Calculated properties

Calculations on theta-Ga₂Cu with PBEsol yield a density of states within about 0.4 eV of the Fermi level of 0.260 states/eV per atom.
With GW (G0W0@r2SCAN), we obtain for monoclinic Zn₂P₂S₆ [#12] a theoretical least direct gap of 3.93 eV, a quasiparticle weight at valence top of 0.77, a quasiparticle weight at conduction bottom of 0.80, a theoretical band gap with spin-orbit coupling of 3.49 eV and a theoretical least direct gap with spin-orbit coupling of 3.93 eV. In the lab, Zn2P2S6 (C2/m) shows an optical gap of 3.4 eV.
With r2SCAN, we obtain for tetragonal GaZn₂AgSe₄ [#121] a lowest optical phonon at the zone centre (negative if imaginary) of 45.94 cm⁻¹.
Calculations on Ca2CoVO6 [P21/m] with r2SCAN+U yield an electrons per atom (filled shells, Co 3d) of 6.8, a band centre from the valence band top (filled shells, Co 3d) of -4.79 eV, an electrons per atom (filled shells, V 3d) of 2.8, a band centre from the valence band top (filled shells, V 3d) of -3.94 eV, an electrons per atom (filled shells, O 2p) of 5.1 and a band centre from the valence band top (filled shells, O 2p) of -2.53 eV.
Calculations on tetragonal In₃Lu₂La [#123] with PBEsol yield a lowest optical phonon at the zone centre (negative if imaginary) of 60.84 cm⁻¹.
Calculations on triclinic Zn₃P₂O₈ [#2] with HSE06 yield a theoretical smallest direct gap of 5.478 eV, a shear modulus (Hill average) of 40.16 GPa, a Young's modulus (Hill average) of 102.9 GPa, a Poisson's ratio (Hill average) of 0.281, a longitudinal speed of sound in a polycrystal of 5.529 km/s and a transverse speed of sound in a polycrystal of 3.050 km/s.
With r2SCAN, we obtain for triclinic Cu₇Y₄O₁₆ [#2] a volume of 11.1 Å³ per atom.
Calculations on tetragonal PtMoNb₂ [#123] with MACE-MPA-0 (machine-learned potential) yield a shear modulus (Hill average) of 61.77 GPa, a Young's modulus (Hill average) of 168.9 GPa, an elastic constant C11 of 317.6 GPa, an elastic constant C12 of 189.8 GPa, an elastic constant C13 of 162.4 GPa and an elastic constant C33 of 262.4 GPa.
With r2SCAN, we obtain for monoclinic HgBa₂O₂Br₂ [#12] (uniaxial [001] strain of -1.2%) a theoretical smallest direct gap of 4.254 eV.
Calculations on Cl at the O position in monoclinic SrSeO₃ [#11] (2e (0.83, 0.25, 0.89), under optimal growth conditions for forming this defect) with r2SCAN with HSE06 band edges yield a formation energy with Fermi level in mid gap of 2.02 eV.
Calculations on orthorhombic AgMgSc [#62] with r2SCAN yield a permittivity at 633 nm (ε1) of -10 and a permittivity at 633 nm (ε2) of 11.
Calculations on orthorhombic ZnPt₂Pd₅ [#55] with r2SCAN yield a theoretical band gap of 0.00 eV.
Calculations on interstitial Be diffusion in monoclinic BeP₂ [#15] (ion charge: 2, path: the easiest) with HSE06 on a learned potential's paths yield a migration barrier of 0.57 eV.
Calculations on Li on the Rb site in orthorhombic HfLiRbS₃ [#63] with r2SCAN with HSE06 band edges yield an emission width at 300 K (electron capture at charge +1) of 0.59 eV.
With optB88-vdW, we obtain for rhombohedral PbCdLi₂Br₆ [#146] a lowest optical phonon at the zone centre (negative if imaginary) of 44.95 cm⁻¹.
Calculations on monoclinic Pt₂NiF₈ [#12] with r2SCAN+U shifted to the HSE06 gap yield a refractive index at long wavelengths of 2.03, an electronic permittivity of 4.12, a refractive index at 589 nm of 2.22, a birefringence at long wavelengths of 0.612, a birefringence at 589 nm of 0.988 and an onset of direct absorption at 1 per μm of 2.96 eV.
With r2SCAN+U, we obtain for monoclinic SnCoLa₂O₆ [#12] an electron mass (at 14° from a) of 30 m_e.
Calculations on NdTl [Pm-3m] with r2SCAN yield a mean phonon frequency (Nd) of 86 cm-1 and a mean phonon frequency (Tl) of 60 cm-1.
Calculations on tetragonal GdEuH₄ [#123] with r2SCAN yield a unscreened plasma energy of free electrons of 3.02 eV, a lowest plasmon of 14.32 eV, a sunlight absorbed by an opaque piece of 66 %, a daylight through a 10 nm film of 73 %, a width of hyperbolic range of 0.00 eV and a mean interband ε2 from 800 to 2500 nm of 9.4.
Calculations on conduction electrons in tetragonal BeCN₂ [#119] with HSE06+SOC yield a Seebeck coefficient at 300 K (doping 1e+18 per cm³) of -552 μV/K, a Seebeck coefficient at 300 K (doping 1e+19 per cm³) of -355 μV/K, a Seebeck coefficient at 300 K (doping 1e+20 per cm³) of -170 μV/K and a Seebeck coefficient at 300 K (doping 1e+21 per cm³) of -50 μV/K.
Calculations on a (001)-oriented surface of monoclinic Be₂Cs₃AsS₂ [#12] with HSE06, as a correction to r2SCAN+rVV10 yield a surface ionisation energy by HSE06 of 1.87 eV and a surface electron affinity by HSE06 at the most stable face of -0.78 eV.
Calculations on orthorhombic Al₅RhNi₂ [#44] with HSE06 yield a volume of 13.1 Å³ per atom.
With r2SCAN+rVV10, we obtain for a (112̄0)-oriented surface of hexagonal ZnSr₂SbP [#187] a surface ionization energy of 3.34 eV.
Calculations on monoclinic Zn₂Ba [#15] with r2SCAN yield a plasma frequency of 3.52 eV, a rms Fermi velocity of 4.80 ×10⁵ m/s, a resistivity times mean free path of 22.0 ×10⁻¹⁶ Ω m², a lowest plasma frequency of 3.27 eV, a highest plasma frequency of 3.90 eV and a resistivity times mean free path along best axis of 18.3 ×10⁻¹⁶ Ω m².
Calculations on orthorhombic WAl₂O₆ [#60] with r2SCAN yield a density of 6.50 g/cm³, an energy above competing phases of 20 meV/atom and a cohesive energy of 6.41 eV/atom.
With PBEsol, we obtain for rhombohedral In₂SiS [#166] a lowest optical phonon at the zone centre (negative if imaginary) of 88.18 cm⁻¹.
With r2SCAN+rVV10 with HSE06 band edges, we obtain for a vacant Cd site in monoclinic CdMg₂Te₃ [#9] (growth conditions giving the lowest defect formation energy) a formation energy with Fermi level in mid gap of 1.46 eV.
With r2SCAN+rVV10, we obtain for Sr3Sn2As4 [P21/c] a distance to the next valence band of 0.11 eV.
With r2SCAN, we obtain for tetragonal Zn₂GeSiAs₄ [#121] (600 K) a lattice thermal conductivity of 10 W/(m K), an isotopically pure lattice thermal conductivity of 10 W/(m K), a lattice thermal conductivity in 100 nm grains of 5.2 W/(m K), a lattice thermal diffusivity of 5.5 mm²/s, an isochoric heat capacity of 1.85 MJ/(m³ K) and a heat capacity weighted anharmonic linewidth percent of frequency of 1.5.
Calculations on the orthorhombic ScAlN₂(010) [wurtzite (10-10)]/orthorhombic Na₂S₅(110) interface with r2SCAN+rVV10 yield a work of separation of 1.30 J/m², a shortest distance across of 1.67 Å and an interface dipole of -0.177 eV.
With r2SCAN+U, we obtain for Mn2O3Br [Pnma] a nearest neighbours (Mn–O) of 1.88 Å and a nearest neighbours (Mn–Br) of 2.48 Å.
With Stillinger-Weber (force field), we obtain for monoclinic ZnHgCd₂S₄ [#8] a shear modulus (Hill average) of 30.97 GPa, a Young's modulus (Hill average) of 80.19 GPa, a Poisson's ratio (Hill average) of 0.294, a longitudinal speed of sound in a polycrystal of 4.417 km/s, a transverse speed of sound in a polycrystal of 2.384 km/s and an elastic Debye temperature of 276.3 K.